Calculated properties

Crystal & Space group & Theory & Remark & Result \\
\hline
Sn₁₂.₇Ga₁₂.₄In₁₂.₄O₆₂.₅ glass & - & r²SCAN+rVV10 & a learned potential made the glass; this method failed its lab check; its conductivities tend to be low & Allen-Feldman thermal conductivity at 300 K 0.798 W/(m K); thermal diffusivity at 300 K 0.318 mm²/s \\
In₃₃.₃Zn₈.₃O₅₈.₃ glass & - & r²SCAN+rVV10 & a learned potential made the glass & harmonic heat capacity (100 K) 0.173 J/(g K); harmonic heat capacity (150 K) 0.250 J/(g K); harmonic heat capacity (200 K) 0.307 J/(g K); harmonic heat capacity (250 K) 0.348 J/(g K); harmonic heat capacity (300 K) 0.377 J/(g K); harmonic heat capacity (400 K) 0.412 J/(g K) \\
Ni₂InAl & #123 & r²SCAN & - & unscreened plasma energy of free electrons 6.66 eV; least unscreened plasma energy over polarisations 6.24 eV; lowest plasmon 14.75 eV; sunlight absorbed by an opaque piece 41 %; daylight through a 10 nm film 29 %; width of hyperbolic range 0.00 eV \\
Sc4MgZr & C2/m & r²SCAN & - & plasma frequency 1.71 eV; rms Fermi velocity 1.64 ×10⁵ m/s; resistivity times mean free path 29.7 ×10⁻¹⁶ Ω m²; lowest plasma frequency 1.55 eV; highest plasma frequency 1.90 eV; resistivity times mean free path along best axis 25.0 ×10⁻¹⁶ Ω m² \\